r²SCAN+rVV10 with HSE06 band edges predicts that antisite tellurium on the sulfur sublattice in Cu$_{2}$Al$_{2}$Te$_{3}$S (C2, #5) (in the growth that favours it most) has a formation energy at the VBM for charge state 0 of -0.05 eV, a formation energy at the VBM for charge state -1 of 2.39 eV and a formation energy at the VBM for charge state -2 of 4.47 eV.

r²SCAN+rVV10 with HSE06 band edges gives titanium replacing niobium in AgCu$_{2}$NbSe$_{4}$ (P-42m, #111) (in the growth that favours it most) a formation energy at the VBM for charge state 0 of 0.92 eV and a formation energy at the VBM for charge state -1 of 1.15 eV.

r²SCAN with HSE06 band edges predicts that fluorine replacing selenium in GaPSeS$_{3}$ (P1, #1) (in the growth that favours it most) has a formation energy at the VBM for charge state +1 of -0.30 eV, a formation energy at the VBM for charge state 0 of 1.38 eV and a formation energy at the VBM for charge state -1 of 2.84 eV.

r²SCAN with HSE06 band edges predicts that antisite calcium on the strontium sublattice in ordered Sr$_{0.8}$Ca$_{0.2}$O (I4/m, #87) (in the growth that favours it most) has a formation energy at the VBM for charge state 0 of 0.15 eV.

r²SCAN+rVV10 with HSE06 band edges predicts that a sulfur vacancy in C$_{6}$H$_{3}$N$_{2}$SBr (P-1, #2) (in equilibrium with the phases into which the crystal would decompose) has a formation energy at the VBM for charge state 0 of 2.61 eV and a formation energy at the VBM for charge state -1 of 5.89 eV.